DFT results

formula & space group & method & result \\
\hline
monoclinic Cs4H2BrCl & P2/m & r²SCAN+rVV10 & mean atoms-in-molecules (AIM) basin volume for Cs 41.6 Å³; mean atoms-in-molecules (AIM) basin volume for H 21.9 Å³; mean atoms-in-molecules (AIM) basin volume for Br 46.0 Å³; mean atoms-in-molecules (AIM) basin volume for Cl 39.6 Å³ \\
monoclinic KCoB4O6F3 & P2_1/c & r²SCAN+U & mean atoms-in-molecules (AIM) basin volume for K 19.7 Å³; mean atoms-in-molecules (AIM) basin volume for Co 8.9 Å³; mean atoms-in-molecules (AIM) basin volume for B 1.2 Å³; mean atoms-in-molecules (AIM) basin volume for O 12.3 Å³; mean atoms-in-molecules (AIM) basin volume for F 14.4 Å³ \\
monoclinic TlPaCl5 & C2/c & r²SCAN+rVV10 & mean atoms-in-molecules (AIM) basin volume for Tl 32.4 Å³; mean atoms-in-molecules (AIM) basin volume for Pa 19.9 Å³; mean atoms-in-molecules (AIM) basin volume for Cl 32.1 Å³ \\
orthorhombic NiRuIr4 & Pmmm & r²SCAN & mean atoms-in-molecules (AIM) basin volume for Ni 9.8 Å³; mean atoms-in-molecules (AIM) basin volume for Ru 12.5 Å³; mean atoms-in-molecules (AIM) basin volume for Ir 14.7 Å³ \\
Ti6SiN4 & Cmcm & r²SCAN & mean atoms-in-molecules (AIM) basin volume for Ti 9.1 Å³; mean atoms-in-molecules (AIM) basin volume for Si 21.4 Å³; mean atoms-in-molecules (AIM) basin volume for N 11.5 Å³ \\
Bi2MgIrO6 & P21/c & r²SCAN & mean atoms-in-molecules (AIM) basin volume for Bi 17.3 Å³; mean atoms-in-molecules (AIM) basin volume for Mg 4.7 Å³; mean atoms-in-molecules (AIM) basin volume for Ir 12.1 Å³; mean atoms-in-molecules (AIM) basin volume for O 12.3 Å³ \\
Li4MnPdO6 & C2 & r²SCAN+U & mean atoms-in-molecules (AIM) basin volume for Li 2.9 Å³; mean atoms-in-molecules (AIM) basin volume for Mn 6.5 Å³; mean atoms-in-molecules (AIM) basin volume for Pd 10.6 Å³; mean atoms-in-molecules (AIM) basin volume for O 12.5 Å³ \\
triclinic C12H9Cl2N3O4 & P-1 & r²SCAN+rVV10 & mean atoms-in-molecules (AIM) basin volume for C 8.5 Å³; mean atoms-in-molecules (AIM) basin volume for H 4.2 Å³; mean atoms-in-molecules (AIM) basin volume for O 16.4 Å³; mean atoms-in-molecules (AIM) basin volume for N 14.9 Å³; mean atoms-in-molecules (AIM) basin volume for Cl 30.0 Å³ \\